| compound | method | remark | refractive index at 1550 nm |
|---|---|---|---|
| a-Te-Si-Ga (23 at.% Si and 8 at.% Ga, balance Te) | r²SCAN with HSE06's shift | a learned potential made the glass | 3.159 |